## Ga₄CuRh₅ in P4/mmm, no. 123
r²SCAN results
unit cell volume (Z = 1): 134.7 Å³

## ZnBeAt₄ in C2, no. 5
r2SCAN+D3(BJ) results
unit cell volume (12 atoms): 471.6 Å³

## HgCd₂S₂Te in Imm2, no. 44
PET-OMat-S+D3(BJ) (machine-learned potential) results
unit cell volume (12 atoms): 339.3 Å³
volume per atom: 28.28 Å³

## AlCu₂Pt in P2/m, no. 10
r²SCAN results
unit cell volume (4 atoms): 52.62 Å³